First-principles data

Formula, Space group, Method, Result
Cu2InSe4Zn, I-42m, DFT-r2SCAN, nearest-neighbour Cu–Se distance 2.40 Å; nearest-neighbour Zn–Se distance 2.45 Å; nearest-neighbour In–Se distance 2.60 Å
As2CaCe, R-3m, r2SCAN+rVV10, nearest-neighbour Ce–As distance 2.91 Å; nearest-neighbour Ca–As distance 3.03 Å
AsLa8Sb5, I-4, r2SCAN+rVV10, nearest-neighbour La–As distance 3.06 Å; nearest-neighbour La–Sb distance 3.20 Å
CuRuSc4, P4/mmm, DFT-r2SCAN, nearest-neighbour Sc–Ru distance 2.74 Å; nearest-neighbour Sc–Cu distance 2.78 Å
Ge2Mg7Pt, P3m1, DFT-r2SCAN, nearest-neighbour Mg–Pt distance 2.61 Å; nearest-neighbour Mg–Ge distance 2.67 Å; nearest-neighbour spacing d(Mg–Mg) 2.82 Å
c-sodium thioantimonate, -, DFT-r2SCAN, nearest-neighbour Sb–S distance 2.35 Å; nearest-neighbour Na–S distance 2.94 Å
Ga3YZn2, P-1, DFT-r2SCAN, nearest-neighbour Zn–Ga distance 2.42 Å; nearest-neighbour Y–Ga distance 3.04 Å
Ba2CuNNi, P4/mmm, DFT-r2SCAN, nearest-neighbour Ni–N distance 1.78 Å; nearest-neighbour Ba–N distance 2.85 Å; nearest-neighbour Ba–Cu distance 3.36 Å